First-principles data

Ca₂CeThN₄ (#10) by r²SCAN -> E_form -1.6 eV/atom
BaSr₂AlO (#123) by GGA-PBEsol -> E_form -1.1 eV/atom
La5MnOs3O16 (P-1) by r²SCAN+U -> E_form -2.7 eV/atom
Ni4Rh3Ir (C2/m) by r²SCAN -> E_form 0.1 eV/atom
KMgP (#129) by LDA (remark: doubtful: it includes the strain energy of another functional's geometry) -> E_form -0.7 eV/atom
LiVPt₂ (#123) by RPA@r²SCAN (remark: doubtful: it includes the strain energy of another functional's geometry) -> E_form -0.6 eV/atom
FeWO₄Cl (#129) by r²SCAN+U+rVV10 -> E_form -1.8 eV/atom
K₂BaAcF₈ (#119) by r²SCAN -> E_form -3.5 eV/atom
La₅Ta₂O₁₂ (#12) by BEEF-vdW (remark: doubtful: it includes the strain energy of another functional's geometry) -> E_form -3.4 eV/atom
WPt₂Ni (#139) by TPSS -> E_form -0.2 eV/atom
Ca2RhPdGa (Imm2) by GGA-PBEsol -> E_form -0.7 eV/atom
tetragonal MoGe₂ by LDA -> E_form -0.3 eV/atom
MoCrFe (#166) by r²SCAN -> E_form 0.2 eV/atom
Na₂CdSnSe₄ (#82) by r²SCAN -> E_form -0.9 eV/atom
Ba₂Al₂O₅ (#71) by r²SCAN+rVV10 (remark: doubtful: it includes the strain energy of another functional's geometry) -> E_form -2.9 eV/atom
Mg₄Au₄Al₃Ga (#215) by HSE06 -> E_form -0.4 eV/atom